Computed values

[revPBE+D3] AgAlTe2 in I-42d: unit cell volume (16 atoms) = 472.5 Å³
[PBE] cubic CaSe₄Sn₃ in Pm3̄m, cubic: unit cell volume (8 atoms) = 219.9 Å³
[r2SCAN] trigonal InO₈Rb₃V₂ in P3̄m1, trigonal: unit cell volume (14 atoms) = 233.4 Å³, volume per atom = 16.67 Å³
[r2SCAN+D4] hexagonal PSe₂Zr₂ in P6₃mc, hexagonal: unit cell volume (Z = 2) = 228.4 Å³
[r2SCAN] Rb3Ag in P21/m: unit cell volume = 527.4 Å³, number of formula units Z = 2
[r2SCAN] rhombohedral Br₃SrTl in R3c, rhombohedral: unit cell volume (hexagonal axes, Z = 6) = 1176 Å³
[HSE06+D3] trigonal ILaPt in P3̄m1, trigonal: unit cell volume (6 atoms) = 196.2 Å³
[HSE06] rhombohedral B₂CsO₆Ta in R3̄m, rhombohedral: unit cell volume (hexagonal axes, Z = 3) = 438.3 Å³, volume per atom = 14.61 Å³